compound; space group; functional; remark; result
La3IrIn4; I4/mcm; DFT-r2SCAN; -; "volume of the conventional unit cell 896.0 Å³; number of formula units Z 4; volume per atom 28.00 Å³"
In2SiO5; Pnnm; DFT-HSE06; -; volume of the conventional unit cell (Z = 4) 457.9 Å³
Rb4Y3PaS8; R-3m; r2SCAN+rVV10; -; "volume of the conventional unit cell (hexagonal axes) 1301 Å³; number of atoms in the cell 48"
PdSe2; Pa-3; PET-MAD-S 1.6 (machine-learned potential); -; "volume of the conventional unit cell 245.9 Å³; number of atoms in the cell 12"
MgMn3O4; P-43m; DFT-r2SCAN; -; volume of the conventional unit cell (8 atoms) 100.6 Å³
HfZrN2; P-6m2; DFT-PBE; -; "volume of the conventional unit cell 47.63 Å³; number of formula units Z 1"
LaAgO; P4/nmm; optB88-vdW; -; "volume of the conventional unit cell (Z = 2) 127.3 Å³; volume per atom 21.22 Å³"
TiCo2CuAl2; Amm2; DFT-r2SCAN; -; volume of the conventional unit cell (Z = 2) 147.6 Å³
NaBeAs; P6_3/mmc; DFT-r2SCAN; -; "volume of the conventional unit cell 111.4 Å³; number of atoms in the cell 6"
MgBe2As2; P-3m1; DFT-PBEsol; -; "volume of the conventional unit cell 78.49 Å³; number of atoms in the cell 5"
Ba2AlNbO6; Fm-3m; DFT-PBEsol; -; volume of the conventional unit cell (40 atoms) 499.8 Å³
Cr2Te; Cmcm; PET-OMat-S (machine-learned potential); doubtful: it relaxed to a cell whose proportions differ from the given one's by over 8%; "volume of the conventional unit cell 237.5 Å³; number of formula units Z 4; volume per atom 19.79 Å³"
WCo3PtNi3; P-4m2; EAM (force field); -; "volume of the conventional unit cell 94.51 Å³; number of atoms in the cell 8"
YAgSi; P-62m; DFT-r2SCAN; -; volume of the conventional unit cell (9 atoms) 179.9 Å³
TaVMo2O11; R3m; PBE+D3(BJ); -; volume of the conventional unit cell (hexagonal axes, 45 atoms) 668.3 Å³
CaNiO2; C2/c; r2SCAN+U; -; "volume of the conventional unit cell 718.1 Å³; number of atoms in the cell 64"
Rb3SrCr2Cl9; P-3m1; r2SCAN+U+rVV10; -; volume of the conventional unit cell (Z = 1) 411.6 Å³
SiC; P3m1; r2SCANh; -; "volume of the conventional unit cell 102.8 Å³; number of formula units Z 5"
RuCuAl4; C2/m; DFT-r2SCAN; -; volume of the conventional unit cell (12 atoms) 165.7 Å³
hexagonal ZnTe; P6_3mc; DFT-PBE; -; volume of the conventional unit cell (4 atoms) 118.1 Å³
In2GeS4; I-4m2; DFT-PBEsol; -; "volume of the conventional unit cell 294.3 Å³; number of formula units Z 2"
AuPd4; I4/mmm; DFT (LDA); -; "volume of the conventional unit cell 146.7 Å³; number of atoms in the cell 10"
CeMg2Si2; P4/mmm; DFT-r2SCAN; -; "volume of the conventional unit cell 104.8 Å³; number of formula units Z 1"
InAlP2; Cm; GFN1-xTB (tight binding); -; "volume of the conventional unit cell 190.3 Å³; number of formula units Z 2"
Zn7HgSe7Te; P3m1; DFT-PBEsol; -; volume of the conventional unit cell (16 atoms) 381.8 Å³
Nb4MnCrB4; P4/m; r2SCAN+rVV10; -; volume of the conventional unit cell (Z = 1) 112.5 Å³
Sc2Al7; C2/m; DFT-PBE; -; volume of the conventional unit cell (Z = 2) 325.8 Å³
Nb2Ni9Ga; P4/mmm; DFT-r2SCAN; -; volume of the conventional unit cell (12 atoms) 140.8 Å³
Rh2O3(II)-type Ga2O3; -; DFT-PBEsol; -; "volume of the conventional unit cell 189.4 Å³; number of formula units Z 4"
Na2V2O3S3; R3m; DFT-PBE; -; "volume of the conventional unit cell (hexagonal axes, Z = 3) 447.9 Å³; volume per atom 14.93 Å³"
Sr5PbTe6; P-31m; DFT (LDA); -; "volume of the conventional unit cell 422.4 Å³; number of formula units Z 1; volume per atom 35.20 Å³"
Li2C2O4·8H2O; P-1; DFT-r2SCAN; -; "volume of the conventional unit cell (Z = 1) 238.1 Å³; volume per atom 7.440 Å³"